Task: estimate the r2SCAN+U result for monoclinic Cr4RhSn3P8O32 (Cm, monoclinic).
Answer: volume of the unit cell 1127 Å³ and number of atoms in the cell 96

Task: estimate the r²SCAN result for tetragonal Ni12Fe3Li (P4/mmm, tetragonal).
Answer: conventional cell volume (Z = 1) 172.2 Å³

Q: What does PET-OMAD-S (machine-learned potential) give for ScInO3 (P63/mmc)?
A: The unit cell volume is 127.4 Å³ and the number of formula units Z is 2.

Task: estimate the PET-OMAD-S (machine-learned potential) result for Ti3Mo3C4Si2 (P3m1).
Answer: volume of the conventional unit cell 140.0 Å³ and number of formula units Z 1

Q: What does GGA-PBEsol give for tetragonal Ga4Ni6WMo (I4/mmm, tetragonal)?
A: The volume of the conventional unit cell (24 atoms) is 291.6 Å³.

Q: What does GGA-PBE give for monoclinic MnNiCa2O6 (P21/c, monoclinic)?
A: The cell volume (Z = 2) is 209.6 Å³.

Q: What does r²SCAN give for Sn5C3 (P-43m)?
A: The unit cell volume (Z = 1) is 162.7 Å³ and the volume per atom is 20.34 Å³.

Task: estimate the r²SCAN result for tetragonal ZnRuMo (I4mm, tetragonal).
Answer: cell volume V 85.50 Å³ and number of formula units Z 2

Q: What does GGA-PBEsol give for tetragonal NiAu6Nb (P4/mmm, tetragonal)?
A: The cell volume V is 130.5 Å³ and the number of atoms in the cell is 8.

Q: What does LAK give for rhombohedral Mo3NbTa (R3m, rhombohedral)?
A: The volume of the unit cell (hexagonal axes) is 259.9 Å³ and the number of formula units Z is 3.

Q: What does GGA-PBE give for rhombohedral V3B2C2 (R-3m, rhombohedral)?
A: The unit cell volume (hexagonal axes, 21 atoms) is 178.5 Å³.

Task: estimate the PBE+D3(BJ) result for monoclinic ZnMgBr4 (P2/m, monoclinic).
Answer: unit cell volume 154.3 Å³, number of formula units Z 1 and volume per atom 25.72 Å³